Computed values

MgZrO3 (space group R3c)
functional: rigid-ion Morse (force field)
unit cell volume (hexagonal axes): 352.1 Å³
number of atoms in the cell: 30

SbSeO (space group I4/mmm)
functional: PBEsol+D3(BJ)
unit cell volume (Z = 4): 218.4 Å³

Al4Sc2O9 (space group P-3c1)
functional: DFT (r2SCAN)
unit cell volume: 285.6 Å³
number of atoms in the cell: 30

olivine-type SnCa2S4
functional: r2SCAN+rVV10
unit cell volume (28 atoms): 739.5 Å³

MoZrCa2O6 (space group P21/c)
functional: r2SCAN+U
unit cell volume: 249.4 Å³
number of formula units Z: 2

chalcopyrite ZnSiN2
functional: mBEEF
unit cell volume (16 atoms): 164.2 Å³

Ni2CoPdGe2 (space group P-6m2)
functional: DFT (r2SCAN)
unit cell volume (6 atoms): 74.66 Å³
volume per atom: 12.44 Å³

Co3RhAs4S4 (space group R3)
functional: DFT (r2SCAN)
unit cell volume (hexagonal axes, 36 atoms): 534.1 Å³

ZrRb2Cl6 (space group R-3)
functional: DFT (r2SCAN)
unit cell volume (hexagonal axes): 799.9 Å³
number of formula units Z: 3
volume per atom: 29.62 Å³

Be2InO6P (space group C2/c)
functional: DFT (r2SCAN)
unit cell volume: 446.4 Å³
number of atoms in the cell: 40
volume per atom: 11.16 Å³

RhIr2CoY2 (space group C2/m)
functional: DFT (r2SCAN)
unit cell volume (12 atoms): 203.6 Å³
volume per atom: 16.97 Å³

RuHoSi (space group Pnma)
functional: DFT (r2SCAN)
unit cell volume: 210.5 Å³
number of formula units Z: 4

GeSn5N8 (space group Pm)
functional: optB88-vdW
unit cell volume: 229.9 Å³
number of atoms in the cell: 14
volume per atom: 16.42 Å³

Cu2SrAs2 (space group Fmmm)
functional: DFT (PBE)
unit cell volume (Z = 4): 390.2 Å³

AlIn2Sc3N6 (space group Amm2)
functional: BEEF-vdW
unit cell volume: 281.3 Å³
number of formula units Z: 2

ZrO2 (space group C2/m)
functional: hybrid DFT (HSE06)
unit cell volume (18 atoms): 266.4 Å³

RuGa2O5 (space group P-1)
functional: DFT (r2SCAN)
unit cell volume: 353.9 Å³
number of atoms in the cell: 32

Ga2InP3 (space group C2)
functional: MACE-MPA-0 (machine-learned potential)
unit cell volume (24 atoms): 546.5 Å³

NaBiCu2F8 (space group I422)
functional: DFT (r2SCAN)
unit cell volume (24 atoms): 307.2 Å³

FePt (space group P4/nmm)
functional: DFT (PBEsol)
unit cell volume: 53.66 Å³
number of formula units Z: 2
volume per atom: 13.42 Å³

Ba3MgN (space group Pm-3m)
functional: HSE12+SOC
unit cell volume: 182.3 Å³
number of atoms in the cell: 5

Zr2CuAl (space group Pmmm)
functional: DFT (r2SCAN)
unit cell volume: 72.42 Å³
number of atoms in the cell: 4

GeSi7C8 (space group F-43m)
functional: DFT-LDA
unit cell volume: 664.9 Å³
number of formula units Z: 4

InSe (space group Pnnm)
functional: PBEsol+D3
remark: doubtful: it relaxed to a cell whose proportions differ from the given one's by over 8%
unit cell volume: 201.9 Å³
number of formula units Z: 4